| formula | symmetry | case | theory | lowest static frequency in the superlattice at 300 K by SCPH in a potential corrected to r2SCAN [cm⁻¹] | static frequency of the softest mode that doubles the cell at 300 K by SCPH in a potential corrected to r2SCAN [cm⁻¹] | static frequency of the lowest optical mode at Γ at 300 K by SCPH in a potential corrected to r2SCAN [cm⁻¹] | anharmonicity σ at 300 K by SCPH in a potential corrected to r2SCAN+rVV10 | vibrational free energy at 300 K by SCPH in a potential corrected to r2SCAN [meV per atom] | vibrational entropy at 300 K by SCPH in a potential corrected to r2SCAN [J/(mol K)] |
|---|---|---|---|---|---|---|---|---|---|
| Rb2AuSb | Cmcm | temperature: 300 | self-consistent phonons (a learned potential corrected by r²SCAN+rVV10, on DFT's structure as the potential relaxed it when warm) | 12 | 21 | 32 | 0.28 | -90.4 | 216.4 |